Calculated properties

When CePtSb (space group F-43m) is calculated with r²SCAN+rVV10 shifted to the HSE06 gap, the linear absorption coefficient (direct transitions, 589 nm) is 23 per μm and the ideal PCE at 0.5 μm absorber thickness (direct transitions only) is 26.0 %. When FeTcTiSb (space group F$\bar{4}$3m) is calculated with r²SCAN shifted to the HSE06 gap, the linear absorption coefficient (direct transitions, 589 nm) is 7.3 per μm and the ideal PCE at 0.5 μm absorber thickness (direct transitions only) is 18.7 %.